Calculated properties

* Ag5In3 (Cmmm): r2SCAN intraband plasma frequency 7.47 eV, √⟨v_F²⟩ 11.6 ×10⁵ m/s, product of resistivity and mean free path 10.8 ×10⁻¹⁶ Ω m², minimum plasma frequency 7.05 eV, maximum Drude plasma frequency 7.77 eV, ρ_0λ along the best axis 10.2 ×10⁻¹⁶ Ω m²
* TlHg2InF8 (P-1): r2SCAN energy separation ΔE to the next valence band 1.21 eV
* HfZr4C5 (I4/mmm): r2SCAN phonon energy at 50% accumulation of the 77 K electrical resistivity 19 meV
* K2AgAuH6 (I4/mmm): r2SCAN energy above the ground-state hull 17 meV per atom, E_coh 2.37 eV/atom, crystallographic density D_x 4.51 g/cm^3, E_form (SOC) -0.177 eV/atom